Compound & Symmetry & Theory & Result \\
\hline
rhombohedral AgYOSe & R-3m & r2SCAN+rVV10 & unit-cell volume (hexagonal axes) 441.6 Å³; number of formula units Z 6 \\
monoclinic Mo10Ta & C2/m & DFT-r2SCAN & cell volume V 348.1 Å³; number of atoms in the cell 22; volume per atom 15.82 Å³ \\
tetragonal Ni2RhSc & P4/mmm & GAM & conventional cell volume 56.13 Å³; number of formula units Z 1 \\
orthorhombic Rh2Ni & Immm & DFT-r2SCAN & conventional cell volume (6 atoms) 77.04 Å³ \\
hexagonal Ga3IrMg3Ge2 & P-62m & DFT-PBEsol & unit cell volume (9 atoms) 157.0 Å³ \\
tetragonal AlGa4As5 & I-4m2 & PET-MAD-S 1.6 (machine-learned potential) & unit cell volume 456.9 Å³; number of formula units Z 2; volume per atom 22.85 Å³ \\
rhombohedral ZrBr (zirconium(I) bromide) & R-3m & r2SCAN+rVV10 & conventional cell volume (hexagonal axes, 12 atoms) 301.1 Å³ \\
trigonal Pb2NbS5Se & P3m1 & r2SCAN+rVV10 & volume of the conventional unit cell (9 atoms) 208.8 Å³ \\
TiGeNbTe4 & P-1 & r2SCAN+rVV10 & unit cell volume 369.5 Å³; number of atoms in the cell 14; volume per atom 26.39 Å³ \\
orthorhombic Ge3C & Imm2 & DFT-HSE06 & volume of the unit cell 274.0 Å³; number of atoms in the cell 16; volume per atom 17.12 Å³ \\
double perovskite ZrMgLa2O6 & - & DFT-HSE06 & volume of the conventional unit cell 264.0 Å³; number of formula units Z 2 \\
monoclinic magnesium tungsten oxide & - & HSE06+D3 & unit cell volume 127.9 Å³; number of formula units Z 2 \\
MgCdSiGeO6 & R3 & MACE-MPA-0 (machine-learned potential) & unit-cell volume (hexagonal axes) 310.8 Å³; number of formula units Z 3; volume per atom 10.36 Å³ \\
rhombohedral bismuth(III) telluride & R-3m & PET-OMat-S+D3(BJ) (machine-learned potential) & unit cell volume (hexagonal axes) 507.7 Å³; number of atoms in the cell 15 \\
Zr4TaWTc4C5 & Pma2 & DFT-PBEsol & volume of the unit cell (Z = 2) 393.0 Å³ \\
Cs3YO3 & C2/m & DFT-r2SCAN & cell volume 757.1 Å³; number of formula units Z 4 \\
orthorhombic KRbS & Pnma & r2SCAN+rVV10 & volume of the unit cell 379.8 Å³; number of formula units Z 4 \\
W(BO3)2 & P-3 & r2SCAN+rVV10 & conventional cell volume (9 atoms) 99.54 Å³ \\
monoclinic MnCoMgO4 & P2/m & r2SCAN+U & volume of the unit cell 73.22 Å³; number of formula units Z 1 \\
rhombohedral ZnCuO2 & R3m & DFT-PBE & unit cell volume (hexagonal axes) 144.7 Å³; number of atoms in the cell 12 \\
Ta2IrPtCu2Al2 & P-4m2 & DFT-PBEsol & unit cell volume (Z = 1) 116.9 Å³ \\
hexagonal SnTi2 & P63/mmc & HISS & cell volume (Z = 2) 106.4 Å³ \\
hexagonal Mo3Ru2N5 & P-6m2 & DFT-r2SCAN & unit cell volume 102.5 Å³; number of formula units Z 1 \\
cubic CuW2 & Fm-3m & EAM (force field) & volume of the conventional unit cell (12 atoms) 206.6 Å³; volume per atom 17.22 Å³ \\